PBE gives Hf5Al2C3 (R-3m) a volume of the conventional unit cell (hexagonal axes, 30 atoms) of 477.2 Å³.
HSE06 predicts that Fe5MoGe2 (P-4m2) has a conventional cell volume (Z = 1) of 109.2 Å³.
SOGGA gives YScNi4Ga2 (P-6m2) a unit cell volume of 118.4 Å³, a number of formula units Z of 1 and a volume per atom of 14.80 Å³.
r²SCAN predicts that ordered GaP0.25As0.75 (Amm2) has a cell volume of 353.5 Å³ and a number of atoms in the cell of 16.
PBEsol predicts that KY2F7 (Cmmm) has a unit cell volume of 336.0 Å³ and a number of formula units Z of 2.
r²SCAN predicts that RbScIn2I6 (R3) has a unit-cell volume (hexagonal axes, Z = 3) of 1385 Å³.
r²SCAN predicts that Y3ScFe8 (R3m) has a unit cell volume (hexagonal axes) of 580.0 Å³ and a number of formula units Z of 3.
PBE gives thallium(I) chloride (Fm-3m) a unit cell volume (8 atoms) of 277.0 Å³.
r2SCAN+D4 gives GeSe2S8O18F6 (P-1) a unit cell volume of 543.2 Å³ and a number of formula units Z of 1.
r²SCAN predicts that U3Os3Sb4 (I-42d) has a conventional cell volume of 903.6 Å³, a number of formula units Z of 4 and a volume per atom of 22.59 Å³.
r2SCAN+rVV10 predicts that Ba(OH)2·H2O (Cm) has a cell volume V of 165.4 Å³, a number of formula units Z of 2 and a volume per atom of 10.34 Å³.
r²SCAN gives spinel mercury indium sulfide a unit cell volume (Z = 8) of 1313 Å³.